1. HfCr2N in Cm: r2SCAN meta-GGA (remark: doubtful) unit cell volume (Z = 4) 215.4 Å³
2. Pb6O in P-31c: MACE-MPA-0 (machine-learned potential) unit cell volume (Z = 2) 388.9 Å³